We ran DFT-r2SCAN on Zr₃GaN (space group Cmcm, orthorhombic) and found that its shear elastic modulus is 96.7 GPa, its Young's modulus (Y) is 240 GPa, its Poisson's ratio is 0.24, its mass per unit volume is 6.92 g/cm³, its bulk modulus (K) is 152 GPa and its universal anisotropy is 0.28.
We ran HSEsol on ScZrSnC (space group P-3m1, trigonal) and found that its density of states within about 0.2 eV of the Fermi energy is 0.358 states/eV per atom.
We ran DFT-r2SCAN on CrNiIr₆ (space group P4/mmm, tetragonal) and found that its saturation magnetisation μ_0M_s is 0.086 T and its Fermi-level spin polarization is -28 %.
We ran phonons at Γ and the response to a field (r2SCAN) on MgZn4Te5 (space group P3m1) and found that its relative permittivity εr (static, AMSET input) is 9.7 and its effective polar phonon energy is 26 meV.
We ran DFT-r2SCAN on B2 AuCd (space group Pm-3m) and found that its mean Bader atomic volume of gold is 21.6 Å3 and its mean Bader atomic volume of cadmium is 16.1 Å3.
When Ni₂Mn₃Fe(PO₄)₆ (space group P1, triclinic) is calculated with r2SCAN+U, the bulk-to-shear modulus ratio is 3.60, the longitudinal speed of sound is 7.55 km/s, the speed of sound (transverse waves) is 3.40 km/s, the vm is 3.84 km/s, the Debye temperature θD is 504 K and the minimal lattice thermal conductivity (k_min) is 1.6 W/(m·K).
We ran r2SCAN+rVV10 on La₃SiN (space group Pnma, orthorhombic) and found that its optical reflectivity R at 450 nm is 42 %, its optical reflectivity R at 550 nm is 47 %, its optical reflectivity R at 633 nm is 47 % and its optical reflectivity R at 650 nm is 47 %.
When a Fm-3m HfN(100)/Ibam SiSe₂(110) junction is calculated with r2SCAN+rVV10, the minimum distance across the interface d_min is 2.71 Å and the interface dipole potential is -1.53 eV.
We ran r2SCAN+rVV10 on a Cmcm CaAg(010)/I4/mmm Pt₂Si(101) junction and found that its work of separation W_sep is 2.28 J m-2, its minimum distance across the interface d_min is 2.65 Å and its Φ(CaAg) − Φ(Pt₂Si) is -2.32 eV.
We ran r2SCAN+rVV10 on Cs₃Pr₂TbTe₆ (space group C2/m, monoclinic) and found that its energy separation ΔE to the next valence band is 0.00 eV.
When Ho₂Mo₂C₃ (space group C2/m, monoclinic) is calculated with DFT-r2SCAN, the holmium 5d density of states at the Fermi energy per eV per holmium atom is 0.36, the molybdenum 4d density of states at the Fermi energy per eV per molybdenum atom is 0.67 and the carbon 2p density of states at the Fermi energy per eV per carbon atom is 0.13.
When LaH₂Br (space group R-3m, rhombohedral) is calculated with rVV10 (remark: without LO-TO splitting), the top zone-centre optical mode is 1079 1/cm.
We ran B3LYP on Mg₃ZnO₄ (space group Cmmm, orthorhombic) (ε_biax = +1% in the (001) plane) and found that its calculated E_gap is 5.58 eV.
When ZnFeO2 (space group Fdd2) is calculated with r2SCANh, the r²SCANh bandgap Eg is 0.33 eV and the ΔEg (smallest vertical gap minus band gap, r²SCANh) is 0.30 eV.
When YCr₅Fe₇ (space group Imm2, orthorhombic) is calculated with DFT-r2SCAN, the heat of formation is 0.16 eV per atom.
We ran vdW-DF2 on KAgO₂ (space group C2/m, monoclinic) (remark: without LO-TO splitting) and found that its top zone-centre optical mode is 498 1/cm.
When Co₂Au₂Se₅ (space group P6₃/mmc, hexagonal) is calculated with r2SCAN+rVV10, the heat of formation is -0.11 eV per atom.
We ran r2SCAN + spin-orbit coupling on Bi₄As₂S₃ (space group P-3m1, trigonal) (remark: The undoped crystal's own electrons and holes change the coefficient by 10 μV/K or more up to 10¹⁹ per cm³ at 300 K, up to 10²⁰ at 600 K and up to 10²⁰ at 900 K, and the second set's often at heavier doping and lower temperature too. Those values hang on the gap, and on giving electrons and holes the same relaxation time. r2SCAN usually makes a gap too narrow. HSE06 gives these bands a gap of 0.10 eV) and found that its intrinsic charge-carrier density (ni, 300 K) is 5e+18 cm^-3, its intrinsic charge-carrier density (ni, 600 K) is 2.6e+19 cm^-3 and its intrinsic charge-carrier density (ni, 900 K) is 6.4e+19 cm^-3.
When Sc₄PtAl₃ (space group P4/mmm, tetragonal) is calculated with DFT-r2SCAN, the shear elastic modulus is 45.7 GPa, the Young's modulus (Y) is 118 GPa, the Poisson's ratio is 0.29, the mass per unit volume is 5.04 g/cm³, the bulk modulus (K) is 94.3 GPa and the universal anisotropy is 3.2.
When Mg₃Au (space group P-3c1, trigonal) is calculated with DFT-r2SCAN, the bulk modulus B is 64 GPa.
When Ba₇Au₃ (space group P6₃mc, hexagonal) is calculated with DFT-r2SCAN, the average Bader charge of Ba is 0.79 e and the average Bader charge of Au is -1.79 e.
We ran DFT-r2SCAN on CuMgRhO₄ (space group Imma, orthorhombic) and found that its mean vibrational frequency is 376 1/cm, its Debye temperature θD from the average phonon frequency is 721 K, its largest frequency gap in the phonon band structure is 6 1/cm, its energy of zero-point lattice vibrations is 69.9 meV per atom and its gravimetric heat capacity at constant volume (298 K) is 0.515 J g⁻¹ K⁻¹.
When Pb substituting for Tl (site 2 of 2) in NaTl3Cu4Te2O12 (space group C2/m) (1 in 6) is calculated with DFT-r2SCAN (remark: not the ground state), the cell parameter a is 12.90 Å, the length of lattice vector b is 9.425 Å, the lattice constant c is 5.276 Å, the average bond length at the dopant site (6 nearest neighbors) is 2.641 Å and the lattice volume change on a per-atom basis is 0.130 %.
When Tl₂ZrI₄Cl₂ (space group C2/m, monoclinic) is calculated with r2SCAN+rVV10, the calculated Eg (direct) is 1.96 eV and the bandgap calculated with spin–orbit coupling (SOC) is 1.88 eV.
When NbB₃ (space group C2/c, monoclinic) is calculated with DFT-PBEsol, the ħΩ_p is 4.8 eV, the Fermi-surface rms of the electron group velocity is 0.58 ×10⁶ m/s, the DOS at EF summed over both spin channels is 0.22 per eV per atom, the electron-phonon interaction constant λel-ph is 0.40, the transport electron-phonon coupling constant is 0.42 and the energy below which phonons contribute 50% of the transport coupling constant λtr is 29 meV.
We ran DFT-r2SCAN on V₂CrCo₃Ga₂ (space group Pn-3m, cubic) and found that its cobalt electric field gradient (EFG) asymmetry parameter is 0.00, its magnitude of e²qQ/h at the Co site is 14.7 MHz, its maximum cobalt nuclear quadrupole resonance (NQR) frequency is 3.15 MHz, its Ga-site Vzz is -2.56 ×10²¹ V/m², its gallium electric field gradient (EFG) asymmetry parameter is 0.00 and its magnitude of e²qQ/h at the Ga site is 10.6 MHz.
We ran DFT-r2SCAN on Cu₅ZnAl₂ (space group P4/mmm, tetragonal) and found that its daylight transmittance of a 10 nm film is 46 %, its width of the energy range where the principal components of Re ε differ in sign is 0.00 eV and its mean imaginary dielectric constant ε₂ due to interband transitions at wavelengths of 800 to 2500 nm is 3.6.
We ran DFT-r2SCAN on RhIrGa₂ (space group P4/mmm, tetragonal) and found that its average Bader charge of Rh is -0.64 e, its average Bader charge of Ir is -0.91 e and its average Bader charge of Ga is 0.77 e.
When HfTa3Pd2Sb6 (space group Fmm2) is calculated with DFT-PBEsol, the bulk modulus B is 136 GPa.
When MnGe₄ (space group Fmmm, orthorhombic) is calculated with DFT-r2SCAN, the density of states within about 0.4 eV of the Fermi energy is 0.414 states/eV per atom and the maximum atom-resolved spin moment is 2.754 μ_B.
We ran r2SCAN + spin-orbit coupling on TlAlI₄ (space group P2₁/c, monoclinic) and found that its valence-band spin-splitting energy is 0.00 meV, its valence-band spin-splitting strength αv is 0.00 eV Å, its SOC-induced conduction-band spin splitting is 0.00 meV and its k-linear conduction-band spin-splitting coefficient is 0.00 eV Å.
We ran DFT-r2SCAN on a (001)-oriented surface of TaNi₅Te₂ (space group I4/mmm, tetragonal) (spin-paired calculation) and found that its vacuum work function is 4.13 eV.